Calculated properties

* PbBiSbTe4 (I-4m2): DFT-PBEsol cell volume V 484.5 Å³, number of atoms in the cell 14
* Mg2AlNbO6 (Fm-3m): SOGGA cell volume V 430.1 Å³, number of formula units Z 4, volume per atom 10.75 Å³